Computed values

| crystal | symmetry | system | functional | remark | result |
|---|---|---|---|---|---|
| tetragonal LiCa₂C₃H | P4/mbm, #127 | H vacancy (VH) | r²SCAN with HSE06 band edges | - | zero-phonon line for hole capture in charge state -1 1.35 eV; d_FC (hole capture, initial charge state -1) 0.42 eV; average phonon energy for hole capture in charge state -1 63 meV; lower-bound estimate of the Huang–Rhys parameter S for hole trapping in charge state -1 6.7; classical NMP hole-capture barrier (initial charge state -1) 0.51 eV; peak photon energy emitted if hole capture by the -1 charge state is radiative 0.93 eV |
| orthorhombic La₂(SeO₃)₃ | Pnma, #62 | O vacancy (VO), site 8d at 0.07 0.04 0.85 | r²SCAN with HSE06 band edges | further charges may be stable | zero-phonon line for electron capture in charge state +1 2.86 eV; Franck-Condon shift d_FC for capture of an electron by a center of charge +1 1.05 eV; mean energy of the phonons coupled to electron capture by a center of charge +1 63 meV; Huang–Rhys factor S (lower bound, electron capture, q = +1) 16.8; classical energy barrier to non-radiative electron capture by the defect in charge state +1 0.78 eV; emission peak energy for radiative electron capture in charge state +1 1.81 eV |